First-principles data

Boltzmann equation in the hybrid HSE06, with P's mass set to 57 run on Sc2GaP (space group Cmcm), temperature: 300, mass of: P, mass: 57.0 finished: average phonon linewidth-to-frequency ratio at 300 K from the HSE06 Boltzmann transport equation with the mass of one element altered = 0.70 %, wave-like tunneling fraction of κ_L at 300 K from the HSE06 Boltzmann transport equation with one element's atomic mass altered = 1.00 %, Γ_4ph/Γ_total of heat-carrying modes (300 K, BTE, HSE06, modified mass for one element) = 11.0 %, Λ_50% of κ_L accumulation (300 K, BTE, HSE06, one element's mass changed) = 25.9 nm
Boltzmann equation in the hybrid HSE06, with Ru's mass set to 69.7 run on RuBO3 (space group R-3c), temperature: 300, mass of: Ru, mass: 69.7 finished: average phonon linewidth-to-frequency ratio at 300 K from the HSE06 Boltzmann transport equation with the mass of one element altered = 0.44 %, wave-like tunneling fraction of κ_L at 300 K from the HSE06 Boltzmann transport equation with one element's atomic mass altered = 0.64 %, Γ_4ph/Γ_total of heat-carrying modes (300 K, BTE, HSE06, modified mass for one element) = 2.4 %, Λ_50% of κ_L accumulation (300 K, BTE, HSE06, one element's mass changed) = 108.0 nm